Simulation summary

When amorphous Al54P23Si23 oxide is calculated with r2SCAN (remark: a learned potential made the glass), the static dielectric constant is 5.229.
We ran r2SCAN on non-crystalline SiO₂–B₂O₃–P₂O₅ (63 mol% SiO₂, 20.5 mol% B₂O₃, 16.4 mol% P₂O₅) (remark: a learned potential made the glass) and found that its static dielectric constant is 4.06.
We ran r2SCAN on non-crystalline Al₂O₃–SiO₂–B₂O₃–MgO (23.8 mol% Al₂O₃, 47.6 mol% SiO₂, 12.2 mol% B₂O₃, 16.3 mol% MgO) (remark: a learned potential made the glass) and found that its static dielectric constant is 5.84.
When non-crystalline Al₂O₃–Ta₂O₅–HfO₂ (57.9 mol% Al₂O₃, 17.5 mol% Ta₂O₅, 24.6 mol% HfO₂) is calculated with r2SCAN (remark: a learned potential made the glass), the static dielectric constant is 12.905.
We ran r2SCAN on non-crystalline SiO₂–B₂O₃–CaO–Al₂O₃ (62.8 mol% SiO₂, 13.4 mol% B₂O₃, 20.9 mol% CaO, 2.9 mol% Al₂O₃) (remark: a learned potential made the glass) and found that its static dielectric constant is 5.667.
When amorphous Al53B26Na12Si9 oxide is calculated with r2SCAN (remark: a learned potential made the glass), the static dielectric constant is 6.442.
When non-crystalline Ge₁₂As₃₁Sb₉Se₄₈ (at.%) is calculated with r2SCAN (remark: a learned potential made the glass), the static dielectric constant is 12.113.